Computed values

At the HISS level, Sr₃VO₄ (P2/c) shows a volume of the conventional unit cell of 239.9 Å³, a number of formula units Z of 2 and a volume per atom of 14.99 Å³.
At the rev-vdW-DF2 level, InN (P6₃/mmc) shows a unit cell volume of 53.96 Å³ and a number of formula units Z of 2.
According to r2SCAN+rVV10, TlAg₂RhBr₆ (R-3) has a volume of the conventional unit cell (hexagonal axes, Z = 3) of 855.6 Å³ and a volume per atom of 28.52 Å³.
At the hybrid DFT (HSE06) level, TaNb₃Ni₄Ga₄ (P-43m) shows a cell volume (12 atoms) of 184.8 Å³.
At the DFT (PBEsol) level, anatase (TiO₂) shows a volume of the unit cell of 136.0 Å³ and a number of formula units Z of 4.
According to r2SCAN+D3(BJ), HP1-SiS₂ has a cell volume of 273.8 Å³, a number of formula units Z of 4 and a volume per atom of 22.81 Å³.
According to hybrid DFT (HSE06), Hf4Al (I4/m) has a unit cell volume of 212.8 Å³ and a number of atoms in the cell of 10.
At the MACE-MPA-0 (machine-learned potential) level, Ta₃AlB₈ (P6/mmm) shows a cell volume of 109.3 Å³ and a number of formula units Z of 1.
According to r2SCAN+rVV10, TaAt₄ (C2/m) has a unit-cell volume of 779.0 Å³ and a number of formula units Z of 4.
According to hybrid DFT (HSE06), Ru₂Ni (Cmcm) has a unit cell volume of 148.6 Å³ and a number of formula units Z of 4.
According to r2SCAN+U+rVV10, Ag₃MnBr₆Cl₂ (C2/m) has a unit cell volume of 614.2 Å³ and a number of formula units Z of 2.
According to DFT (PBE), Ba2ZrVS6 (P-3m1) has a unit cell volume (Z = 1) of 241.4 Å³ and a volume per atom of 24.14 Å³.
According to r2SCAN+SOC, Mg4CuGa (I422) has a unit cell volume (Z = 2) of 226.4 Å³ and a volume per atom of 18.87 Å³.
At the r2SCAN+U level, FeO₂ (Pbca) shows a cell volume V of 110.6 Å³ and a number of formula units Z of 4.
At the DFT (r2SCAN) level, Cr₃Al₂B₄ (Immm) shows a unit cell volume (Z = 2) of 167.9 Å³.
According to DFT (r2SCAN), Hf₅Ga₃ (P6₃/mcm) has a volume of the conventional unit cell of 311.7 Å³ and a number of atoms in the cell of 16.